AlIn2SbAs2 [Cm] by HSE06 hybrid DFT -> conventional cell volume 341.5 Å³, number of formula units Z 2, volume per atom 28.46 Å³